First-principles data

| formula | space group | method | result |
|---|---|---|---|
| GeZrO4 | P21/c, no. 14 | rigid-ion Morse (force field) | unit cell volume (Z = 2) 132.2 Å³ |
| BaCoS2O8 | C2/m, no. 12 | HSE06 | unit cell volume (24 atoms) 341.4 Å³ |
| Ag2Se | Pn-3m | TM | unit cell volume (6 atoms) 176.0 Å³ |
| Sn3S5Se | P3m1 | PBE+D3(BJ) | unit cell volume 207.1 Å³; number of atoms in the cell 9 |
| Sn4Cd2S3Te3 | P3m1 | PET-OMat-S (machine-learned potential) | unit cell volume 327.7 Å³; number of formula units Z 1 |
| La2PtGa | Amm2, no. 38 | r²SCAN | unit cell volume 212.1 Å³; number of atoms in the cell 8 |
| BiVSi2S2 | P4mm, no. 99 | SevenNet-l3i5 (machine-learned potential) | unit cell volume 106.1 Å³; number of atoms in the cell 6 |
| Ti2NbN3 | P-3m1, no. 164 | PBE | unit cell volume 59.99 Å³; number of atoms in the cell 6 |
| NiInS2 | Cc, no. 9 | r²SCAN | unit cell volume 329.6 Å³; number of formula units Z 4 |
| Ti5N4 | R-3m, no. 166 | PET-MAD-S 1.6 (machine-learned potential) | unit cell volume (hexagonal axes, 27 atoms) 283.5 Å³; volume per atom 10.50 Å³ |
| La2TaPt4Si3 | P-4m2, no. 115 | HSE06 | unit cell volume (10 atoms) 188.3 Å³; volume per atom 18.83 Å³ |
| TiTa2Mo | P42/mmc | r²SCAN | unit cell volume 273.3 Å³; number of atoms in the cell 16 |